First-principles data

At the r2SCAN+rVV10 shifted to the HSE06 gap level, trigonal CsAg3Se2 (#164) shows a n_o(589 nm) of 2.50 and a n_c(589 nm) of 2.39.
According to r2SCAN+U+rVV10 shifted to the HSE06 gap, trigonal LiTlMnBr6 (#149) has a n_o(589 nm) of 2.53 and a n_c(589 nm) of 2.23.
At the r2SCAN shifted to the HSE06 gap level, NaSeF5 (Pnma) shows a n (E ∥ a, λ = 589 nm) of 1.55, a refractive index n_b at 589 nm of 1.56 and a n_c(589 nm) of 1.44.
According to r2SCAN+rVV10 shifted to the HSE06 gap, triclinic Si2Te2I (#2) has a refractive index at 589 nm for light polarized at 56° to b of 2.73, a refractive index at 589 nm at 17° to the c axis of 2.80 and a n (λ = 589 nm, E at 29° to a) of 3.03.
At the r2SCAN+rVV10 shifted to the HSE06 gap level, rhombohedral Ba3P2S8 (#166) shows a n_o(589 nm) of 2.40 and a n_c(589 nm) of 2.36.
According to r2SCAN shifted to the HSE06 gap+SOC, SrMg2Bi2 (P-3m1) has a n_o(589 nm) of 4.16 and a n_c(589 nm) of 3.98.
At the r2SCAN+rVV10 shifted to the HSE06 gap level, triclinic C20H24BrNO3 (#1) shows a refractive index at 589 nm for light polarized at 49° to b of 1.59, a refractive index at 589 nm at 46° to the c axis of 1.73 and a refractive index at 589 nm at 47° to the c axis of 1.97.
At the r2SCAN shifted to the HSE06 gap level, triclinic AgH2As3O9 (#2) shows a refractive index at 589 nm at 51° to the c axis of 1.80, a refractive index at 589 nm for light polarized at 31° to b of 1.82 and a n (λ = 589 nm, E at 37° to a) of 1.85.
According to r2SCAN shifted to the HSE06 gap, CuAlSnSe4 (Imma) has a n (E ∥ a, λ = 589 nm) of 2.95, a refractive index n_b at 589 nm of 3.06 and a n_c(589 nm) of 3.13.
According to r2SCAN+U shifted to the HSE06 gap, monoclinic Y4U2O11 (#5) has a refractive index at 589 nm normal to the bc plane of 2.10, a refractive index n_b at 589 nm of 2.13 and a n_c(589 nm) of 2.16.
According to r2SCAN+rVV10 shifted to the HSE06 gap, rhombohedral AgSbSeS (#160) has a n_o(589 nm) of 5.29 and a n_c(589 nm) of 3.52.
At the r2SCAN+rVV10 shifted to the HSE06 gap level, K2GeOS2 (C2/m) shows a refractive index n_b at 589 nm of 1.75, a refractive index at 589 nm at 59° to the c axis of 1.86 and a n (λ = 589 nm, E at 19° to a) of 2.01.
At the r2SCAN+U shifted to the HSE06 gap level, monoclinic Fe9Al15O32 (#5) shows a n (λ = 589 nm, E at 17° to a) of 1.83, a refractive index n_b at 589 nm of 1.85 and a refractive index at 589 nm at 27° to the c axis of 1.86.
At the r2SCAN+rVV10 shifted to the HSE06 gap level, C13H7F4N (Pc) shows a n_c(589 nm) of 1.86, a refractive index at 589 nm normal to the bc plane of 2.03 and a refractive index n_b at 589 nm of 2.12.
According to r2SCAN shifted to the HSE06 gap, orthorhombic Ca3AlP3 (#64) has a n (E ∥ a, λ = 589 nm) of 3.18, a refractive index n_b at 589 nm of 3.06 and a n_c(589 nm) of 3.13.
According to r2SCAN+rVV10 shifted to the HSE06 gap, monoclinic PdH2Br6 (#15) has a refractive index at 589 nm at 30° to the c axis of 2.57, a n (λ = 589 nm, E at 18° to a) of 4.45 and a refractive index n_b at 589 nm of 4.86.
At the r2SCAN shifted to the HSE06 gap level, rhombohedral Na3PbIn3O8 (#166) shows a n_o(589 nm) of 1.99 and a n_c(589 nm) of 1.88.
At the r2SCAN+rVV10 shifted to the HSE06 gap level, monoclinic Cs2MgZn2S4 (#12) shows a refractive index at 589 nm at 3° to the c axis of 2.18, a refractive index n_b at 589 nm of 2.20 and a refractive index at 589 nm for light polarized almost perpendicular to the bc plane of 2.24.
According to r2SCAN+U shifted to the HSE06 gap, CeNiNpO6 (P-31c) has a n_o(589 nm) of 2.42 and a n_c(589 nm) of 2.41.
According to r2SCAN+rVV10 shifted to the HSE06 gap, trigonal Cs2AgPuBr6 (#164) has a n_o(589 nm) of 1.81 and a n_c(589 nm) of 1.83.
According to r2SCAN shifted to the HSE06 gap, NaPrTiO4 (P4/nmm) has a n_o(589 nm) of 2.02 and a n_c(589 nm) of 2.08.
At the r2SCAN+U shifted to the HSE06 gap level, tetragonal Cs2UOI5 (#107) shows a n_o(589 nm) of 1.97 and a n_c(589 nm) of 1.96.
According to r2SCAN shifted to the HSE06 gap, monoclinic Ba3Si4P6 (#11) has a refractive index n_b at 589 nm of 3.27, a refractive index approximately perpendicular to (001) at a wavelength of 589 nm of 3.27 and a n (λ = 589 nm, E at 4° to a) of 3.44.
According to r2SCAN+rVV10 shifted to the HSE06 gap, monoclinic Na2In2SnSe6 (#12) has an index of refraction at 589 nm for light polarized perpendicular to the ab-plane of 2.70, a refractive index n_b at 589 nm of 3.06 and a n (E ∥ a, λ = 589 nm) of 3.08.